Calculated properties

SevenNet-l3i5 (machine-learned potential) gives CoZnSi2As2 (R3m) (remark: doubtful: it relaxed to a cell whose proportions differ from the given one's by over 8%) a cell volume (hexagonal axes) of 290.8 Å³ and a number of formula units Z of 3.